Calculated properties

At the PET-MAD-S 1.6 (machine-learned potential) level, BaAu2Si2 (I4/mmm) shows a unit cell volume of 212.7 Å³, a number of atoms in the cell of 10 and a volume per atom of 21.27 Å³.
According to r²SCAN, InGa3Al2N3AsP2 (P1) has a unit cell volume of 196.7 Å³ and a number of formula units Z of 1.
According to PBE, Cr3HC2O2 (P-6m2) has a unit cell volume (Z = 1) of 65.04 Å³.
According to PBE, Pb2ZrRuO6 (P4/mmm) has a unit cell volume (Z = 1) of 137.1 Å³.
According to r²SCAN, Lu3InCr6O24 (C2) has a unit cell volume of 904.4 Å³ and a number of atoms in the cell of 68.
According to PET-OMat-S (machine-learned potential), Ir2AuCu21 (P2/m) has a unit cell volume (Z = 1) of 297.5 Å³.
According to rev-vdW-DF2, TaPtSe4 (P2/m) has a unit cell volume of 135.5 Å³, a number of atoms in the cell of 6 and a volume per atom of 22.58 Å³.
At the r2SCAN+rVV10 level, SrAt2 (P-3m1) shows a unit cell volume of 144.2 Å³, a number of formula units Z of 1 and a volume per atom of 48.06 Å³.
At the PBE level, VSnS4 (Cmmm) shows a unit cell volume of 258.4 Å³, a number of formula units Z of 2 and a volume per atom of 21.53 Å³.
According to HSE06, NaInTe2 (Ibam) has a unit cell volume of 513.4 Å³, a number of formula units Z of 4 and a volume per atom of 32.09 Å³.
At the r²SCAN level, Ga4AlAsP4 (Imm2) shows a unit cell volume of 415.2 Å³ and a number of formula units Z of 2.
According to MACE-MPA-0 (machine-learned potential), Ti2N2O (Cc) has a unit cell volume of 213.1 Å³ and a number of atoms in the cell of 20.